{"formula": "CdZn2Bi2", "sg": "P-3m1", "xc": "SevenNet-0 (machine-learned potential)", "cell volume [Å³]": 134.4, "number of atoms in the cell": 5}
{"formula": "hexagonal TaAl2", "sg": "#191", "xc": "PET-OMAD-S (machine-learned potential)", "cell volume (Z = 1) [Å³]": 47.82}
{"formula": "rhombohedral Sc4RuPd2Zn", "sg": "#166", "xc": "PBEsol", "cell volume (hexagonal axes, 24 atoms) [Å³]": 411.9}
{"formula": "tetragonal Na2MgH4", "sg": "#139", "xc": "r2SCAN+rVV10", "cell volume [Å³]": 169.8, "number of atoms in the cell": 14}
{"formula": "antiperovskite Sr3SnO", "sg": "Pm-3m", "xc": "r2SCAN", "cell volume [Å³]": 136.3, "number of formula units Z": 1}
{"formula": "YTaN2O", "sg": "P21/c", "xc": "PBEsol", "cell volume [Å³]": 245.5, "number of atoms in the cell": 20}
{"formula": "tetragonal Sn2PbP2", "sg": "#115", "xc": "vdW-DF-cx", "cell volume (5 atoms) [Å³]": 122.9, "volume per atom [Å³]": 24.58}
{"formula": "Zn4Se3S", "sg": "P-43m", "xc": "HSE06", "cell volume [Å³]": 178.6, "number of formula units Z": 1}
{"formula": "trigonal Ir5Co7", "sg": "#156", "xc": "PBEsol", "remark": "not the ground state", "cell volume [Å³]": 146.4, "number of formula units Z": 1, "volume per atom [Å³]": 12.20}
{"formula": "monoclinic Be4Si3CN8", "sg": "#5", "xc": "rMS-RPBEl", "cell volume (Z = 2) [Å³]": 263.9, "volume per atom [Å³]": 8.246}
{"formula": "Au4MoTe4", "sg": "P63/mmc", "xc": "r2SCAN+rVV10", "cell volume (18 atoms) [Å³]": 433.3}
{"formula": "orthorhombic Zn2CdO3", "sg": "#36", "xc": "PBEsol", "cell volume (24 atoms) [Å³]": 312.7}
{"formula": "monoclinic La5YTi6Sb6O36", "sg": "#5", "xc": "HSE06", "cell volume [Å³]": 1442, "number of formula units Z": 2}
{"formula": "tetragonal ZrTiO4 (zirconium titanate)", "sg": "#119", "xc": "PBEsol+D3(BJ)-ATM", "cell volume [Å³]": 151.1, "number of atoms in the cell": 12}
{"formula": "orthorhombic NaSr2Mn2As3", "sg": "#63", "xc": "r2SCAN", "cell volume [Å³]": 779.5, "number of formula units Z": 4, "volume per atom [Å³]": 24.36}
{"formula": "diyttrium carbide electride", "sg": "#166", "xc": "HSE06", "cell volume (hexagonal axes, 9 atoms) [Å³]": 207.5}
{"formula": "monoclinic CoMoCl5", "sg": "#12", "xc": "r2SCAN+U", "cell volume [Å³]": 684.6, "number of atoms in the cell": 28}
{"formula": "triclinic W2S3Te", "sg": "#1", "xc": "rVV10", "remark": "doubtful: it relaxed to a cell whose proportions differ from the given one's by over 8%", "cell volume (6 atoms) [Å³]": 124.2, "volume per atom [Å³]": 20.69}
{"formula": "cubic WFe2Al", "sg": "#225", "xc": "PBEsol", "remark": "not the ground state", "cell volume (16 atoms) [Å³]": 194.5}
{"formula": "rhombohedral FrOsF6", "sg": "#148", "xc": "PBEsol", "cell volume (hexagonal axes) [Å³]": 463.2, "number of atoms in the cell": 24, "volume per atom [Å³]": 19.30}
{"formula": "rhombohedral ThHf2Co9", "sg": "#166", "xc": "r2SCAN", "cell volume (hexagonal axes, Z = 3) [Å³]": 497.2}
{"formula": "trigonal Pd9Ag2Au", "sg": "#164", "xc": "N12", "cell volume [Å³]": 184.1, "number of atoms in the cell": 12}
{"formula": "hexagonal VNiP", "sg": "#189", "xc": "r2SCAN", "cell volume [Å³]": 105.5, "number of formula units Z": 3}
{"formula": "hexagonal NbPtSi", "sg": "#186", "xc": "SCAN+rVV10", "cell volume [Å³]": 90.82, "number of atoms in the cell": 6}
{"formula": "orthorhombic Ag2TeO4 (silver tellurate)", "sg": "#55", "xc": "r2SCAN", "cell volume [Å³]": 188.6, "number of formula units Z": 2}
{"formula": "monoclinic Sr6Ni4Ga2O17", "sg": "#5", "xc": "r2SCAN+U", "cell volume (116 atoms) [Å³]": 1485}
{"formula": "hexagonal chromium disilicide", "xc": "r2SCAN", "cell volume (Z = 3) [Å³]": 104.3, "volume per atom [Å³]": 11.59}
{"formula": "trigonal TaMoN", "sg": "#156", "xc": "PET-OMat-S (machine-learned potential)", "cell volume (Z = 1) [Å³]": 38.98, "volume per atom [Å³]": 12.99}
{"formula": "cubic Sr2CaWO6", "sg": "#225", "xc": "PBE", "cell volume [Å³]": 581.6, "number of formula units Z": 4}
{"formula": "Ni5Sn", "sg": "C2/m", "xc": "PBEsol", "cell volume (Z = 2) [Å³]": 141.0}
{"formula": "La2CdAs2P2", "sg": "C222", "xc": "r2SCAN", "cell volume (28 atoms) [Å³]": 698.9}
{"formula": "orthorhombic LiBa2InO4", "sg": "#70", "xc": "PBE", "cell volume (Z = 8) [Å³]": 1139}